First-principles data

V2Ni5Pt5 (C2/m) / DFT (r2SCAN) / E above hull 51 meV atom⁻¹ / crystal binding energy relative to isolated atoms 5.40 eV per atom / density of states at the Fermi level 0.90 per eV per atom / bare Sommerfeld coefficient 25.6 mJ/(mol K²) / ρ_calc 14.64 g/cm³ / energy of formation including the spin-orbit interaction -0.308 eV per atom
L10 NiCu / DFT (r2SCAN) / isobaric heat capacity at 300 K 49.0 J/(mol K) / specific heat capacity at 300 K 0.401 kJ/(kg K) / electronic contribution to the heat capacity 1.6 J/(mol K) [observed: Cu0.5Ni0.5 (alloy, Fm-3m): heat capacity 24 J/(mol K) (nominal 50/50 alloy)]
LaMgN3 (No. 2) / DFT (r2SCAN) / E above hull 107 meV atom⁻¹ / crystal binding energy relative to isolated atoms 4.83 eV per atom / density of states at the Fermi level 0.19 per eV per atom / bare Sommerfeld coefficient 2.30 mJ/(mol K²) / ρ_calc 4.99 g/cm³
Ca(H2PO2)2 (No. 15) / r2SCAN+rVV10 / vibrational entropy at 50 K 21 J/(mol K) / vibrational entropy at 100 K 59 J/(mol K) / vibrational entropy at 200 K 128 J/(mol K) / vibrational entropy at 298 K 180 J/(mol K) / vibrational entropy at 600 K 301 J/(mol K) / vibrational entropy at 1000 K 414 J/(mol K)
Tb3ONSe2 (C2/m) / DFT (r2SCAN) / C_v(50 K) 49.0 J/(mol K) / C_v(100 K) 97.3 J/(mol K) / C_v(200 K) 137.9 J/(mol K) / C_v(298 K) 154.0 J/(mol K) / C_v(600 K) 168.7 J/(mol K) / C_v(1000 K) 172.2 J/(mol K)
Tb2B2C3 (No. 65) / DFT (r2SCAN) / E above hull 120 meV atom⁻¹ / density of states at the Fermi level 0.14 per eV per atom / bare Sommerfeld coefficient 2.24 mJ/(mol K²) / ρ_calc 7.52 g/cm³
Zn5Te4S (No. 44) / r2SCAN+rVV10 / vibrational entropy at 50 K 60 J/(mol K) / vibrational entropy at 100 K 153 J/(mol K) / vibrational entropy at 200 K 294 J/(mol K) / vibrational entropy at 298 K 386 J/(mol K) / vibrational entropy at 600 K 556 J/(mol K) / vibrational entropy at 1000 K 683 J/(mol K)
Ni7Cu2 (10-10) surface (No. 189), thickness t = 5.9 Å / PBEsol+DMFT / electronic heat capacity coefficient 236.16 mJ/(mol K²)
TaVNi14 (No. 123) / DFT (r2SCAN) / E above hull 31 meV atom⁻¹ / crystal binding energy relative to isolated atoms 4.97 eV per atom / density of states at the Fermi level 0.84 per eV per atom / bare Sommerfeld coefficient 31.8 mJ/(mol K²) / ρ_calc 9.93 g/cm³ / energy of formation including the spin-orbit interaction -0.111 eV per atom
Sr2Pd5In4 (No. 69) / DFT (r2SCAN) / E above hull 62 meV atom⁻¹ / crystal binding energy relative to isolated atoms 3.72 eV per atom / density of states at the Fermi level 0.36 per eV per atom / bare Sommerfeld coefficient 9.2 mJ/(mol K²) / ρ_calc 7.74 g/cm³
La5IrSb2 (Pnma) / r2SCAN+rVV10 / E above hull 0.0 meV atom⁻¹ / crystal binding energy relative to isolated atoms 5.37 eV per atom / density of states at the Fermi level 0.70 per eV per atom / bare Sommerfeld coefficient 13.28 mJ/(mol K²) / ρ_calc 7.56 g/cm³ / energy of formation including the spin-orbit interaction -1.081 eV per atom
ZrGaH (Pnma) / DFT (r2SCAN) / E above hull 4 meV atom⁻¹ / crystal binding energy relative to isolated atoms 4.26 eV per atom / density of states at the Fermi level 0.14 per eV per atom / bare Sommerfeld coefficient 1.02 mJ/(mol K²) / ρ_calc 6.92 g/cm³
Cu2NiCo (No. 123) / PBEsol+DMFT / electronic heat capacity coefficient 106.00 mJ/(mol K²)
PtSn2 with 1 of 7 Pt atoms replaced by Fe and 6 of 14 Sn atoms by Al / DFT (r2SCAN) (remark: it fails the test of stability) / relative volume of formation -0.07 % / Δ_fH -0.6029 eV/atom / decomposition energy (compound minus competing phases) 0.0657 eV/atom
YGa3O6 (No. 137) / PET-MAD, harmonic, at constant volume, on a structure that the potential relaxed and DFT didn't / harmonic vibrational heat capacity at T = 298 K using a machine-learning force field (MLFF) 190 J/(mol K)
MnFeIr4Ga2 (P4/mmm) / DFT (r2SCAN) / E above hull 0.0 meV atom⁻¹ / crystal binding energy relative to isolated atoms 5.70 eV per atom / density of states at the Fermi level 0.20 per eV per atom / bare Sommerfeld coefficient 3.76 mJ/(mol K²) / ρ_calc 15.35 g/cm³ / energy of formation including the spin-orbit interaction -0.423 eV per atom
RhNiCu4 (110) surface (No. 123), thickness t = 3.6 Å / PBEsol+DMFT / electronic heat capacity coefficient 37.398 mJ/(mol K²)
moganite (SiO2) (No. 15), element: O / r2SCAN, harmonic / r2SCAN ratio of the top to the bottom of the first phonon gap (1 if gapless) 1.27 / vibrational zero-point energy at the r²SCAN level 105.5 meV atom⁻¹ / lattice vibrational entropy (r2SCAN, T = 298 K) 41.4 J/(mol K) / average vibrational frequency of O (r2SCAN) 546 cm⁻¹ / average force constant of the O atoms from the r2SCAN meta-GGA 418 N/m / 1D u_rms(O) at 0 K (r2SCAN) 0.0602 Å [observed: SiO2 (cristobalite): standard entropy 42.63 J/(mol K) (298 K)]
Sc2Pd5Sn (No. 55) / DFT (r2SCAN) / E above hull 47 meV atom⁻¹ / crystal binding energy relative to isolated atoms 4.81 eV per atom / density of states at the Fermi level 0.60 per eV per atom / bare Sommerfeld coefficient 11.28 mJ/(mol K²) / ρ_calc 9.22 g/cm³ / energy of formation including the spin-orbit interaction -0.826 eV per atom
Ca2Ni2O5 (No. 123) / PBEsol+DMFT / electronic heat capacity coefficient 23.418 mJ/(mol K²)
CuS (No. 216) / PBEsol+DMFT / electronic heat capacity coefficient 3.894 mJ/(mol K²)
Y2PtAg (No. 225) / PET-OMAD-S (machine-learned potential) / frequency of the lowest Γ-point optical mode (negative values denote imaginary frequencies) 61.58 cm⁻¹ / average linear CTE at 300 K 12.32 ppm/°C / Grüneisen coefficient at a temperature of 300 K 1.918 / C_p at 300 K 99.40 J/(mol K) / entropy at 298.15 K 180.36 J/(mol K)
CdZnS2 (No. 26) / DFT (r2SCAN) / average atomic volume at 300 K 22.49 Å^3/atom / density at 300 K 4.46 g/cm³ / static bulk modulus 68 GPa / B(0 K) 67 GPa / B(300 K) 66 GPa / isobaric heat capacity at 300 K 92.0 J/(mol K)
sodalite-type Na4Ga3Ge3O12Cl / DFT (r2SCAN) / C_v(50 K) 90 J/(mol K) / C_v(100 K) 216 J/(mol K) / C_v(200 K) 359 J/(mol K) / C_v(298 K) 437 J/(mol K) / C_v(600 K) 527 J/(mol K) / C_v(1000 K) 557 J/(mol K)